Computed values

lead tetrafluoride [I4/mmm] by hybrid DFT (HSE06) -> calculated energy band gap 3.8 eV
Fd-3m magnesium scandium sulfide (100) with a Fm-3m sodium chloride (100) overlayer by r2SCAN+rVV10 with HSE06 band edges -> valence band lineup (NaCl measured from MgSc2S4) -1.52 eV, conduction band lineup (NaCl measured from MgSc2S4) 2.56 eV
NbTaTi3 [C2/m] by DFT (r2SCAN) -> mean Bader effective charge Q_B of Ti 0.59 e, mean Bader effective charge Q_B of Ta -0.86 e, mean Bader effective charge Q_B of Nb -0.90 e
MnRhAs2 [P-3m1] by r2SCAN with spin–orbit coupling -> magnetocrystalline anisotropy constant -0.95 MJ/m³, magnetocrystalline anisotropy (MCA) -0.40 meV per magnetic atom, spin-only saturation magnetization μ₀M_s 0.72 T
AlCoSr2 [R3m] by hybrid DFT (HSE06) -> Debye temperature from elastic constants 145.5 K
Zr2Co3Ge [R-3m] by DFT (r2SCAN) -> mean Bader effective charge Q_B of Zr 1.40 e, mean Bader effective charge Q_B of Co -0.74 e, mean Bader effective charge Q_B of Ge -0.60 e
Mg2O3Zn [Immm], temperature: 300 by Boltzmann equation in PET-MAD, on a structure that the potential relaxed and DFT didn't -> coherence fraction κ_C/κ_L at room temperature (MLIP, BTE) 4.00 %, four-phonon scattering fraction for heat-carrying phonons at room temperature (BTE, MLIP) 8.0 %, thermal-conductivity-weighted median phonon mean free path at room temperature from the BTE with a machine-learning interatomic potential 66.5 nm, lattice thermal conductivity κ_a at room temperature (Boltzmann transport, ML potential) 16.29 W m-1 K-1, κ_L along b at room temperature (BTE, MLIP) 14.26 W m-1 K-1, c-axis lattice thermal conductivity at room temperature from the Boltzmann transport equation with a machine-learned potential 13.83 W m-1 K-1
cadmium telluride [F-43m], Zn interstitial migration, zinc-blende, q=+2 by hybrid DFT (HSE06) -> three-dimensional migration energy 0.80 eV
Ba2GaSi [Amm2] by DFT (r2SCAN) -> unscreened plasma frequency 1.94 eV, r.m.s. Fermi speed 3.12 ×10⁵ m/s, resistivity–mean free path product (ρλ) 45.4 ×10⁻¹⁶ Ω m², smallest intraband plasma frequency 0.97 eV, largest intraband plasma frequency 2.44 eV, ρλ product along the best axis 31.0 ×10⁻¹⁶ Ω m²
I4/m digallium pentatelluride (121) covered by Pnma SrNbO3(010) by r2SCAN+rVV10 -> shortest distance across the interface 3.29 Å, interface dipole -2.57 eV
In3Te2 [R-3m] by DFT (r2SCAN) -> atomic volume 32 Å³/atom
MgGa2Se2S2 [R-3m], at 600 K by r2SCAN+rVV10 -> κ_L along a in a single 100 nm grain 6.0 W m-1 K-1, κ_L along b in a single 100 nm grain 6.0 W m-1 K-1, lattice thermal conductivity κ_L of an individual 100 nm crystallite along the c axis 0.59 W m-1 K-1
Co3MoSi5 [P3m1], (11-20) face, 5.7 Å slab by hybrid DFT (HSE06) -> calculated energy band gap 0.0 eV
Bi2O8PbTe [Cmmm] by DFT (r2SCAN) -> formation energy per atom -1.1 eV/atom
AuBa3 [Pnma] by DFT (r2SCAN) -> magnetic polarization J 0.026 T, DOS spin polarization at E_F 4 %
neodymium oxyfluoride [Pnma] by DFT (r2SCAN) -> clamped-ion dielectric permittivity ε(∞) 3.61, phonon contribution to the static permittivity 11.9, optical refractive index 1.90, birefringence 0.008, normal-incidence reflectance below the band gap 0.096, electronic polarizability α_e 4.63 Å³ per formula unit [experiment: NdOF (phase not stated): refractive index 1.82 (at 589 nm)]
MgIn2SnAs4 [I-42m] by HSE06 with spin–orbit coupling -> Seebeck coefficient S (undoped, DOS scattering, 600 K) -698 μV K⁻¹, Seebeck coefficient S (undoped, DOS scattering, 900 K) -454 μV K⁻¹
CdS/InAs0.25P0.75 on Hg0.1875Cd0.8125S(110) by HSE06 with spin–orbit coupling (remark: this method failed a lab check: barrier for electrons) -> conduction band lineup (InAs0.25P0.75 measured from CdS) 0.143 eV
low quartz (silicon dioxide), pair made of Si-site Sn and Si-site Ge by hybrid DFT (HSE06) -> (-/0) defect level above the top of the valence band 6.08 eV, (-/0) defect level below the bottom of the conduction band 1.70 eV
Au2BiK4Sb [Amm2] by r2SCAN+rVV10 -> zz component of the Bi electric-field-gradient tensor in its principal axis system -35.5 ×10²¹ V/m², bismuth electric field gradient (EFG) asymmetry parameter 0.25, Bi quadrupolar coupling magnitude 363 MHz, max. NQR freq. (Bi) 60.1 MHz, zz component of the Sb electric-field-gradient tensor in its principal axis system -15.4 ×10²¹ V/m², antimony electric field gradient (EFG) asymmetry parameter 0.12
GdVO2(SeO3)2 [P21/m] by DFT (r2SCAN) -> T_CW 0.57 K
MgHf3Pd12 [P4/mmm] by DFT (r2SCAN) (remark: metallic, and in good metals electrons carry most of the heat) -> Pugh's ductility index (B/G) 2.17, speed of sound (longitudinal) 4.83 km s⁻¹, shear wave velocity 2.58 km s⁻¹, average sound speed v_avg 2.88 km s⁻¹, T_D 343 K, κ_L,min 0.89 W m-1 K-1
Sr2V5O9 [P4/mmm] by DFT (r2SCAN) -> K_0 190 GPa
La3AlC [Pm-3m], (110) surface by r2SCAN+rVV10 -> electron work function 2.2 eV
Cu3La2Pd [Imm2], spin-orbit: if heavy by DFT (r2SCAN) -> r2SCAN logarithmically averaged phonon energy ħω_log, with the spin-orbit coupling correction if any 8.6 meV, London magnetic penetration depth of the defect-free crystal (r2SCAN plus any SOC correction) 56 nm, coherence length ξ of the defect-free superconductor from r2SCAN, with any correction for spin-orbit interaction 265 nm, r2SCAN Fermi-surface spread of the superconducting gap Δ_k, including any spin-orbit correction 33 %, λ_ep⟨(ħω)²⟩ in r²SCAN, including any correction for spin–orbit coupling 72 meV²
HfPd8 [I4/mmm] by mBEEF -> calculated energy band gap 0.0 eV
N3WY [P21/m] by MS2 -> calculated energy band gap 1.6 eV
STeTl [P1] by DFT (PBEsol) -> atomic volume 29 Å³/atom
AgMo6 [Fmmm] by PET-OMAD-S (machine-learned potential) (remark: without LO-TO splitting) -> highest optical phonon frequency at Γ 254 cm⁻¹
Au2Al, (001) film, about 11 Å thick, with Cu for the outermost Au by hybrid DFT (HSE06) -> electron work function 4.2 eV
As5La3Ti [P63/mcm] by DFT (r2SCAN) -> unscreened plasma frequency 3.31 eV, r.m.s. Fermi speed 6.59 ×10⁵ m/s, resistivity–mean free path product (ρλ) 34.7 ×10⁻¹⁶ Ω m², smallest intraband plasma frequency 1.75 eV, largest intraband plasma frequency 5.18 eV, ρλ product along the best axis 17.1 ×10⁻¹⁶ Ω m²
diamond(100)/ruthenium dioxide interface by r2SCAN with HSE06 band edges (remark: this method failed its lab check) -> n-type Schottky barrier 3.45 eV, p-type Schottky barrier 1.85 eV